crystal  symmetry  case  theory  remark  result
HfRh4Zn2Si  P4/mmm  -  DFT-r2SCAN  -  bulk modulus 215 GPa
alpha-quartz germanium dioxide  P3121, no. 152  vacancy–H complex (V_Ge–H_i)  DFT-HSE06  v_Ge–H_i(-3) may not be converged; v_Ge–H_i can rearrange into a lower defect; shallow levels aren't counted  lower limit of the stable charge-state range -3 e